[r²SCAN] AgMg5O6 (C2/m): theoretical volume deformation potential of the minimum direct band gap = 0.60 eV, slope of ln(magnetic moment) vs. ln(volume) = 0.11, bulk modulus (K) = 155 GPa